Within r²SCAN+rVV10 shifted to the HSE06 gap, C20H28Br2N8 in P-1 is found to have a photon energy at which the direct absorption coefficient reaches 1 μm⁻¹ of 3.81 eV, a theoretical excess of the optical onset over the energy gap of 0.03 eV, a photon energy at which the direct absorption coefficient reaches 10 μm⁻¹ of 3.83 eV, a 589 nm absorption coefficient due to k-conserving transitions of 0.00 per μm and an ideal solar conversion efficiency of a 0.5 micron thick PV cell without phonon-assisted absorption of 0.2 %.
F7KO4Re2 in P2/c was studied in r²SCAN+rVV10 shifted to the HSE06 gap, where its photon energy at which the direct absorption coefficient reaches 1 μm⁻¹ equals 5.34 eV, its theoretical excess of the optical onset over the energy gap equals 0.53 eV, its photon energy at which the direct absorption coefficient reaches 10 μm⁻¹ equals 5.88 eV, its 589 nm absorption coefficient due to k-conserving transitions equals 0.00 per μm and its ideal solar conversion efficiency of a 0.5 micron thick PV cell without phonon-assisted absorption equals 0.0 %.
Within r²SCAN shifted to the HSE06 gap, Am2Cs2O7Ra in I4/mmm is found to have a photon energy at which the direct absorption coefficient reaches 1 μm⁻¹ of 2.80 eV, a theoretical excess of the optical onset over the energy gap of 0.04 eV, a photon energy at which the direct absorption coefficient reaches 10 μm⁻¹ of 3.78 eV, a 589 nm absorption coefficient due to k-conserving transitions of 0.00 per μm and an ideal solar conversion efficiency of a 0.5 micron thick PV cell without phonon-assisted absorption of 6.6 %.
NpO6Rb2Y2 in C2/m was studied in r²SCAN shifted to the HSE06 gap, where its photon energy at which the direct absorption coefficient reaches 1 μm⁻¹ equals 4.64 eV, its theoretical excess of the optical onset over the energy gap equals 1.05 eV, its photon energy at which the direct absorption coefficient reaches 10 μm⁻¹ equals 6.69 eV, its 589 nm absorption coefficient due to k-conserving transitions equals 0.00 per μm and its ideal solar conversion efficiency of a 0.5 micron thick PV cell without phonon-assisted absorption equals 0.1 %.
Within r²SCAN+rVV10 shifted to the HSE06 gap, Cl6InMgTl in P-31c is found to have a photon energy at which the direct absorption coefficient reaches 1 μm⁻¹ of 4.43 eV, a theoretical excess of the optical onset over the energy gap of 0.19 eV, a photon energy at which the direct absorption coefficient reaches 10 μm⁻¹ of 4.67 eV, a 589 nm absorption coefficient due to k-conserving transitions of 0.00 per μm and an ideal solar conversion efficiency of a 0.5 micron thick PV cell without phonon-assisted absorption of 0.0 %.
C6H6N2S in P21/c was studied in r²SCAN+rVV10 shifted to the HSE06 gap, where its photon energy at which the direct absorption coefficient reaches 1 μm⁻¹ equals 3.35 eV, its theoretical excess of the optical onset over the energy gap equals 0.03 eV, its photon energy at which the direct absorption coefficient reaches 10 μm⁻¹ equals 3.83 eV, its 589 nm absorption coefficient due to k-conserving transitions equals 0.00 per μm and its ideal solar conversion efficiency of a 0.5 micron thick PV cell without phonon-assisted absorption equals 1.9 %.
Within r²SCAN shifted to the HSE06 gap, HN2P in P212121 is found to have a photon energy at which the direct absorption coefficient reaches 1 μm⁻¹ of 6.35 eV, a theoretical excess of the optical onset over the energy gap of 0.08 eV, a photon energy at which the direct absorption coefficient reaches 10 μm⁻¹ of 7.21 eV, a 589 nm absorption coefficient due to k-conserving transitions of 0.00 per μm and an ideal solar conversion efficiency of a 0.5 micron thick PV cell without phonon-assisted absorption of 0.0 %.
BCaO4Pr in Pnma was studied in r²SCAN shifted to the HSE06 gap (remark: 4f levels left out), where its photon energy at which the direct absorption coefficient reaches 1 μm⁻¹ equals 5.90 eV, its theoretical excess of the optical onset over the energy gap equals 0.38 eV, its photon energy at which the direct absorption coefficient reaches 10 μm⁻¹ equals 7.05 eV, its 589 nm absorption coefficient due to k-conserving transitions equals 0.00 per μm and its ideal solar conversion efficiency of a 0.5 micron thick PV cell without phonon-assisted absorption equals 0.0 %.
MgCoCl4·8H2O in P-1 was studied in r²SCAN+U+rVV10 shifted to the HSE06 gap, where its photon energy at which the direct absorption coefficient reaches 1 μm⁻¹ equals 5.58 eV, its theoretical excess of the optical onset over the energy gap equals 0.72 eV, its photon energy at which the direct absorption coefficient reaches 10 μm⁻¹ equals 6.54 eV, its 589 nm absorption coefficient due to k-conserving transitions equals 0.00 per μm and its ideal solar conversion efficiency of a 0.5 micron thick PV cell without phonon-assisted absorption equals 0.0 %.
CdNp3O12Tl2 in C2/m was studied in r²SCAN shifted to the HSE06 gap, where its photon energy at which the direct absorption coefficient reaches 1 μm⁻¹ equals 2.91 eV, its theoretical excess of the optical onset over the energy gap equals 0.06 eV, its photon energy at which the direct absorption coefficient reaches 10 μm⁻¹ equals 4.23 eV, its 589 nm absorption coefficient due to k-conserving transitions equals 0.00 per μm and its ideal solar conversion efficiency of a 0.5 micron thick PV cell without phonon-assisted absorption equals 1.4 %.
Within r²SCAN+U+rVV10 shifted to the HSE06 gap, Br8K3NiTl3 in R-3m is found to have a photon energy at which the direct absorption coefficient reaches 1 μm⁻¹ of 4.16 eV, a theoretical excess of the optical onset over the energy gap of 1.05 eV, a photon energy at which the direct absorption coefficient reaches 10 μm⁻¹ of 5.09 eV, a 589 nm absorption coefficient due to k-conserving transitions of 0.00 per μm and an ideal solar conversion efficiency of a 0.5 micron thick PV cell without phonon-assisted absorption of 0.9 %.
H6InIr in C2 was studied in r²SCAN+rVV10 shifted to the HSE06 gap, where its photon energy at which the direct absorption coefficient reaches 1 μm⁻¹ equals 4.65 eV, its theoretical excess of the optical onset over the energy gap equals 1.16 eV, its photon energy at which the direct absorption coefficient reaches 10 μm⁻¹ equals 4.73 eV, its 589 nm absorption coefficient due to k-conserving transitions equals 0.00 per μm and its ideal solar conversion efficiency of a 0.5 micron thick PV cell without phonon-assisted absorption equals 0.0 %.
BaAs2O6 in C2/c was studied in r²SCAN shifted to the HSE06 gap, where its photon energy at which the direct absorption coefficient reaches 1 μm⁻¹ equals 5.41 eV, its theoretical excess of the optical onset over the energy gap equals 0.41 eV, its photon energy at which the direct absorption coefficient reaches 10 μm⁻¹ equals 6.25 eV, its 589 nm absorption coefficient due to k-conserving transitions equals 0.00 per μm and its ideal solar conversion efficiency of a 0.5 micron thick PV cell without phonon-assisted absorption equals 0.0 %.
SrTiO3 in Imma was studied in r²SCAN shifted to the HSE06 gap, where its photon energy at which the direct absorption coefficient reaches 1 μm⁻¹ equals 3.72 eV, its theoretical excess of the optical onset over the energy gap equals 0.34 eV, its photon energy at which the direct absorption coefficient reaches 10 μm⁻¹ equals 4.04 eV, its 589 nm absorption coefficient due to k-conserving transitions equals 0.00 per μm and its ideal solar conversion efficiency of a 0.5 micron thick PV cell without phonon-assisted absorption equals 0.5 %.
Nd4Cu(TeO3)5Cl3 in C2 was studied in r²SCAN shifted to the HSE06 gap (remark: 4f levels left out), where its photon energy at which the direct absorption coefficient reaches 1 μm⁻¹ equals 3.09 eV, its theoretical excess of the optical onset over the energy gap equals 0.10 eV, its photon energy at which the direct absorption coefficient reaches 10 μm⁻¹ equals 5.60 eV, its 589 nm absorption coefficient due to k-conserving transitions equals 0.00 per μm and its ideal solar conversion efficiency of a 0.5 micron thick PV cell without phonon-assisted absorption equals 3.2 %.
LiSrRuF6 in P312 was studied in r²SCAN shifted to the HSE06 gap, where its photon energy at which the direct absorption coefficient reaches 1 μm⁻¹ equals 4.78 eV, its theoretical excess of the optical onset over the energy gap equals 2.01 eV, its photon energy at which the direct absorption coefficient reaches 10 μm⁻¹ equals 7.14 eV, its 589 nm absorption coefficient due to k-conserving transitions equals 0.00 per μm and its ideal solar conversion efficiency of a 0.5 micron thick PV cell without phonon-assisted absorption equals 0.5 %.
Ag2MgMnCl6 in R3 was studied in r²SCAN+U shifted to the HSE06 gap, where its photon energy at which the direct absorption coefficient reaches 1 μm⁻¹ equals 4.93 eV, its theoretical excess of the optical onset over the energy gap equals 0.54 eV, its photon energy at which the direct absorption coefficient reaches 10 μm⁻¹ equals 5.39 eV, its 589 nm absorption coefficient due to k-conserving transitions equals 0.00 per μm and its ideal solar conversion efficiency of a 0.5 micron thick PV cell without phonon-assisted absorption equals 0.0 %.
RbNaCd2Br6 in R3 was studied in r²SCAN+rVV10 shifted to the HSE06 gap, where its photon energy at which the direct absorption coefficient reaches 1 μm⁻¹ equals 3.08 eV, its theoretical excess of the optical onset over the energy gap equals 0.26 eV, its photon energy at which the direct absorption coefficient reaches 10 μm⁻¹ equals 3.92 eV, its 589 nm absorption coefficient due to k-conserving transitions equals 0.00 per μm and its ideal solar conversion efficiency of a 0.5 micron thick PV cell without phonon-assisted absorption equals 3.4 %.
BaBiLaO6Sr in P222 was studied in r²SCAN shifted to the HSE06 gap, where its photon energy at which the direct absorption coefficient reaches 1 μm⁻¹ equals 3.97 eV, its theoretical excess of the optical onset over the energy gap equals 0.41 eV, its photon energy at which the direct absorption coefficient reaches 10 μm⁻¹ equals 4.33 eV, its 589 nm absorption coefficient due to k-conserving transitions equals 0.00 per μm and its ideal solar conversion efficiency of a 0.5 micron thick PV cell without phonon-assisted absorption equals 0.1 %.
RbScIn2Br6 in R-3 was studied in r²SCAN+rVV10 shifted to the HSE06 gap, where its photon energy at which the direct absorption coefficient reaches 1 μm⁻¹ equals 3.69 eV, its theoretical excess of the optical onset over the energy gap equals 0.06 eV, its photon energy at which the direct absorption coefficient reaches 10 μm⁻¹ equals 3.80 eV, its 589 nm absorption coefficient due to k-conserving transitions equals 0.00 per μm and its ideal solar conversion efficiency of a 0.5 micron thick PV cell without phonon-assisted absorption equals 0.6 %.
Within r²SCAN shifted to the HSE06 gap, BiC2NaO6 in C2/c is found to have a photon energy at which the direct absorption coefficient reaches 1 μm⁻¹ of 5.46 eV, a theoretical excess of the optical onset over the energy gap of 0.00 eV, a photon energy at which the direct absorption coefficient reaches 10 μm⁻¹ of 5.62 eV, a 589 nm absorption coefficient due to k-conserving transitions of 0.00 per μm and an ideal solar conversion efficiency of a 0.5 micron thick PV cell without phonon-assisted absorption of 0.0 %.
Within r²SCAN+rVV10 shifted to the HSE06 gap, Cl5FK2Re in I4mm is found to have a photon energy at which the direct absorption coefficient reaches 1 μm⁻¹ of 3.38 eV, a theoretical excess of the optical onset over the energy gap of 0.50 eV, a photon energy at which the direct absorption coefficient reaches 10 μm⁻¹ of 3.41 eV, a 589 nm absorption coefficient due to k-conserving transitions of 0.00 per μm and an ideal solar conversion efficiency of a 0.5 micron thick PV cell without phonon-assisted absorption of 1.3 %.
Within r²SCAN+rVV10 shifted to the HSE06 gap, Cl6NpPbTl in P-31c is found to have a photon energy at which the direct absorption coefficient reaches 1 μm⁻¹ of 4.49 eV, a theoretical excess of the optical onset over the energy gap of 0.81 eV, a photon energy at which the direct absorption coefficient reaches 10 μm⁻¹ of 5.02 eV, a 589 nm absorption coefficient due to k-conserving transitions of 0.00 per μm and an ideal solar conversion efficiency of a 0.5 micron thick PV cell without phonon-assisted absorption of 0.1 %.
Within r²SCAN+rVV10 shifted to the HSE06 gap, Cl2H3Rb5 in C2/m is found to have a photon energy at which the direct absorption coefficient reaches 1 μm⁻¹ of 4.44 eV, a theoretical excess of the optical onset over the energy gap of 0.28 eV, a photon energy at which the direct absorption coefficient reaches 10 μm⁻¹ of 5.05 eV, a 589 nm absorption coefficient due to k-conserving transitions of 0.00 per μm and an ideal solar conversion efficiency of a 0.5 micron thick PV cell without phonon-assisted absorption of 0.0 %.